DFT results

1. Fm-3m YSb(100) on R-3m RbNdS2(10-14): r²SCAN+rVV10 shortest distance across 2.80 Å, interface dipole 1.50 eV
2. Ag2S3SeSnSr (P1, no. 1): r²SCAN and r²SCAN+rVV10 (remark: signs depend on the cell's orientation) Pockels coefficient (r61) -0.10 pm/V, Pockels coefficient (r51) 0.08 pm/V, Pockels coefficient (r63) 0.08 pm/V, Pockels coefficient (r52) -0.07 pm/V, Pockels coefficient (r12) 0.05 pm/V, Pockels coefficient (r33) -0.04 pm/V
3. Mo3S2Se4 (Cm), sheet, 2 layers: MACE-MPA-0+D3(BJ) (machine-learned potential) cleavage energy 0.55 J/m2
4. Al3Ti2V (Cmmm, no. 65): r2SCAN plasma frequency 3.09 eV, rms Fermi velocity 3.39 ×10⁵ m/s, resistivity times mean free path 19.3 ×10⁻¹⁶ Ω m², lowest plasma frequency 2.63 eV, highest plasma frequency 3.45 eV, resistivity times mean free path along best axis 17.1 ×10⁻¹⁶ Ω m²
5. MoP (P-6m2), P 2p3/2 core level: HSE06 binding energy from the Fermi level 129.37 eV
6. cadmium(II) selenide (CdSe) (Pm-3n, no. 223): r²SCAN+rVV10 energy above hull 139 meV/atom, cohesive energy 2.60 eV/atom, density 4.50 g/cm³; vs experiment: CdSe (P63mc): cohesive energy 484 kJ/mol, or 2.51 eV per atom (heats of formation), density 5.66 g/cm³
7. ZrAsTe (Immm): r2SCAN mean Bader basin volume (Zr) 14.4 Å³, mean Bader basin volume (As) 25.5 Å³, mean Bader basin volume (Te) 32.4 Å³
8. Bi2Li3Pr (P-3m1, no. 164), hole carriers: r²SCAN with spin–orbit coupling (remark: The undoped crystal's own electrons and holes change the coefficient by 10 μV/K or more up to 10²⁰ per cm³ at 300 K, up to 10²⁰ at 600 K and up to 10²⁰ at 900 K, and the second set's often at heavier doping and lower temperature too. Those values, of which some even have their sign reversed, hang on the overlap, and on giving electrons and holes the same relaxation time. r2SCAN can close a real gap. In the DFT code and without spin-orbit coupling, HSE06 gives these bands no gap) Seebeck coefficient at 300 K (doping 1e+18 per cm³) -13 μV/K, Seebeck coefficient at 300 K (doping 1e+19 per cm³) -12 μV/K, Seebeck coefficient at 300 K (doping 1e+20 per cm³) -8 μV/K, Seebeck coefficient at 300 K (doping 1e+21 per cm³) 17 μV/K
9. AuLa2Si (P2_1/m, no. 11): r2SCAN electrons per atom (filled shells, La 5d) 2.1, band centre from the Fermi level (filled shells, La 5d) -2.09 eV, electrons per atom (filled shells, La 4f) 0.2, band centre from the Fermi level (filled shells, La 4f) -1.70 eV, electrons per atom (filled shells, Au 5d) 9.5, band centre from the Fermi level (filled shells, Au 5d) -5.08 eV
10. Co3Sn7 (Im-3m, no. 229): r2SCAN interband ε2 (3 eV) 30, interband ε2 (5 eV) 9.5
11. Rh5Ti2V (Pbam, no. 55): r2SCAN field gradient Vzz (Ti) -0.92 ×10²¹ V/m², field gradient's asymmetry (Ti) 0.74, quadrupole coupling size (Ti) 5.49 MHz, highest NQR line (Ti) 1.11 MHz, field gradient Vzz (V) 2.62 ×10²¹ V/m², field gradient's asymmetry (V) 0.62
12. dysprosium(III) iodate (Dy(IO3)3) (P2_1/c, no. 14), native O interstitial, assuming phase equilibrium with the bulk decomposition products: r²SCAN with HSE06 band edges formation energy with Fermi level in mid gap 1.71 eV
13. AsGe2La5 (I4/mcm, no. 140): r2SCAN volume 28.7 Å³/atom
14. Al3AsP2 (C222, no. 21), under 3 GPa pressure: r²SCAN0 calculated band gap 2.81 eV
15. AlCo3In2Ir3Sc3 (Imm2, no. 44): HSE12s volume 15.1 Å³/atom
16. Sr2IrTaO6 (C2/m), holes: HSE06 with spin–orbit coupling Seebeck coefficient at 900 K (doping 1e+18 per cm³) 832 μV/K, Seebeck coefficient at 900 K (doping 1e+19 per cm³) 634 μV/K, Seebeck coefficient at 900 K (doping 1e+20 per cm³) 435 μV/K, Seebeck coefficient at 900 K (doping 1e+21 per cm³) 237 μV/K
17. FeAuAl2 (P4/mmm): r2SCAN field gradient Vzz (Fe) -0.24 ×10²¹ V/m², field gradient's asymmetry (Fe) 0.00, field gradient Vzz (Al) -0.97 ×10²¹ V/m², field gradient's asymmetry (Al) 0.86, quadrupole coupling size (Al) 3.44 MHz, highest NQR line (Al) 0.931 MHz
18. melt-quenched amorphous Si0.69Ta0.21Al0.1O1.49N0.37: r2SCAN (remark: a learned potential made the glass) formation energy -2.470 eV/atom
19. B2O5Pb2 (P1, no. 1), substitutional F impurity at the O site, 1a position with (x, y, z) = (0.9, 0.43, 0.41): HSE06 transition level above valence band (+1/-1) 3.10 eV, transition level below conduction band (+1/-1) 0.66 eV
20. BaPd6Si4 (P-6m2, no. 187), neutral Pd vacancy defect (11-fold site), cell size N_atoms = 33: PBEsol+DMFT largest lasting moment of a d shell in the paramagnet 0.025 μB, largest instantaneous moment of a d shell 0.742 μB
21. NbPdSi (P2_1/m, no. 11): r2SCAN electrons per atom (filled shells, Nb 4d) 4.3, band centre from the Fermi level (filled shells, Nb 4d) -2.58 eV, electrons per atom (filled shells, Pd 4d) 9.2, band centre from the Fermi level (filled shells, Pd 4d) -4.46 eV, electrons per atom (filled shells, Si 3p) 2.9, band centre from the Fermi level (filled shells, Si 3p) -4.05 eV
22. InMg14Zn (P4/mmm, no. 123): r2SCAN (remark: metallic, and in good metals electrons carry most of the heat) electronic thermal conductivity by Wiedemann Franz at 300 K 120 W/(m K), bulk over shear modulus 2.11, longitudinal sound speed 5.26 km/s, transverse sound speed 2.83 km/s, mean sound speed 3.16 km/s, Debye temperature 337 K, minimum lattice thermal conductivity 0.78 W/(m K)
23. Mg2O6ScTa (R3, no. 146): HSE06 calculated least direct gap 6.24 eV
24. TiNb2Ru (F-43m), at 9 GPa: HSE06 volume 15.3 Å³/atom